formula	method	valence offset (film less substrate) [eV]	conduction offset (film less substrate) [eV]
TiO2 (110) [P4_2/mnm]/tetragonal CuInSe2 (101) interface	r2SCAN+rVV10 with HSE06 band edges	-2.49	0.147
cubic CaS (100)/orthorhombic Ta3N5 (001) interface	r2SCAN+rVV10 with HSE06 band edges	-0.325	0.836
F-43m VFeSb(110) on P-4m2 AlInAs2(100) [zincblende (110)]	r2SCAN+rVV10 with HSE06 band edges	0.39	0.44
cubic BaS (100)/cubic InP (110) interface	r2SCAN+rVV10 with HSE06 band edges	-0.88	0.80
orthorhombic RbO (001)/tetragonal InGaAs2 (100) [zincblende (110)] interface	r2SCAN+rVV10 with HSE06 band edges	0.09	3.03
Pnma Ca2Ge(100) on Fm-3m KBr(100)	r2SCAN+rVV10 with HSE06 band edges	4.46	-0.365
tetragonal BaSrTi2O6 (100) [perovskite (110)]/cubic TiCoSb (110) interface	r2SCAN+rVV10 with HSE06 band edges	-3.09	-1.18
cubic InSb (100)/orthorhombic Ca2Ge (100) interface, lattice match 2	r2SCAN+rVV10 with HSE06 band edges	-0.0463	-0.652
cubic ZnCr2O4 (111)/hexagonal MoTe2 (0001) interface	r2SCAN+rVV10 with HSE06 band edges	-1.65	1.39
tetragonal KrF2 (101)/cubic CsCl (110) interface, lattice match 3	r2SCAN+rVV10 with HSE06 band edges	-2.71	-4.66
orthorhombic MoO3 (100)/cubic BeSe (110) interface	r2SCAN+rVV10 with HSE06 band edges	-2.60	-2.74
I-42m Ag2ZnSnS4(001) on P213 ZrOS(100)	r2SCAN+rVV10 with HSE06 band edges	0.15	-2.01